DFT results

At the r²SCAN level, AlCdSSb (R3m, no. 160) shows a total spin moment per formula unit of 0.00 μB.
At the r²SCAN level, As₄Ca₂Rh₃ (Fmmm, no. 69) shows a total magnetic moment of 0.6 μB/formula unit.
According to r2SCAN+rVV10, BaAgAuSe2 (I-4m2) has a magnetic moment of 0.00 μB/formula unit.
At the r²SCAN level, Fe6Ga2B (P-62m) shows a net magnetic moment of 15.00 μB/formula unit.
At the r²SCAN level, W2FeB2 (Immm) (remark: the magnetic order is undecided) shows a net magnetic moment of 0.00 μB per formula unit.
According to r²SCAN, AgBa₂C (P1̄, no. 2) (remark: the magnetic order is undecided) has a total magnetic moment per formula unit of 0.2 μB.
According to r²SCAN, Na₃NpS₈Y₃ (R3̄m, no. 166) has a total spin moment of 0.00 μB/formula unit.
According to r2SCAN+U, O₁₁Ti₂V₇ (P1, no. 1) has a total spin moment of 3.0 μB/formula unit.
According to PBEsol+SOC, Cr₃Cs₂KTe₆ (C2/m, no. 12) (remark: another spin order may be lower) has a total magnetic moment per formula unit of 9.02 Bohr magnetons.
At the r²SCAN level, Ge₃PtSr (I4mm, no. 107) shows a total magnetic moment per formula unit of 0.00 Bohr magnetons.
At the r2SCAN+U level, Cr₂LiO₄ (Fd3̄m, no. 227) shows a total spin moment per formula unit of 5.00 μB.
At the r2SCAN+U level, AsF₂Ni₄O₈P (P2₁/c, no. 14) (remark: the magnetic order is undecided) shows a net moment of 2.00 μB/formula unit.
At the r²SCAN level, Ba₂BrP₇ (P2₁/m, no. 11) shows a magnetic moment per formula unit of 0.00 μB.
According to DFT-LDA, tetrahedrite Cu₁₂S₁₃Sb₄ has a magnetic moment per formula unit of 0.00 μB.
At the r2SCAN+rVV10 level, CaH₂O₄Si (Cc, no. 9) shows a magnetic moment per formula unit of 0.00 μB.
According to HSE, Ca₇CdGe₁₆O₄₀ (P1, no. 1) has a magnetic moment of 0.00 μB per formula unit.
According to r2SCAN+U+rVV10, LiNi₂O₄ (Imma, no. 74) has a magnetic moment of 1.00 μB per formula unit.
According to GGA-PBE, LuCr2Co2B (Cmm2) has a total magnetic moment of 0.13 μB/formula unit.
At the BEEF-vdW level, Br₂CrFIn (P4/mmm, no. 123) (remark: other calculations of this phase find no net moment) shows a net magnetisation of 4.0 μB per formula unit.
At the GGA-PBE level, Au₂Ca (Imma, no. 74) shows a total magnetic moment per formula unit of 0.00 Bohr magnetons.
According to r²SCAN, LuBiF6 (Cmme) has a total spin moment of 0.00 μB/formula unit.
According to r2SCAN+rVV10, SbTeTh (P4/nmm, no. 129) has a total spin moment per formula unit of 0.00 μB.
At the r²SCAN level, CdNi₅O₈ (P1, no. 1) (remark: another spin order may be lower) shows a net magnetic moment of 2.00 μB per formula unit.
According to r²SCAN, CoFe₄IrSi₂ (P4̄m2, no. 115) has a total magnetic moment per formula unit of 10.53 Bohr magnetons.
At the r2SCAN+SOC level, Al₃CoCu₂ (P4/mmm, no. 123) shows a magnetic moment of 0.73 μB/formula unit.
According to r²SCAN, CaGeRh (P4/nmm, no. 129) has a total magnetic moment of 0.00 μB/formula unit.
At the r²SCAN level, ErOs2Si2 (I4/mmm) (remark: other calculations of this phase find no net moment) shows a total magnetic moment of 3.04 μB per formula unit.
At the r2SCAN+rVV10 level, Au₄InRbS₄ (F222, no. 22) shows a total magnetic moment of 0.00 μB per formula unit.
At the DFT-LDA level, FeO₆TlZn₃ (R3m, no. 160) (remark: another spin order may be lower) shows a total magnetic moment of 2.73 μB/formula unit.
At the r2SCAN+U level, K₂O₈V₂Zr (P3̄, no. 147) shows a magnetic moment of 0.00 μB/formula unit.
At the r²SCAN level, Cs₂I₆Sn double perovskite shows a magnetic moment of 0.00 μB per formula unit.
At the r2SCAN+rVV10 level, ZrSe2 (Cmcm) shows a total magnetic moment per formula unit of 0.00 Bohr magnetons.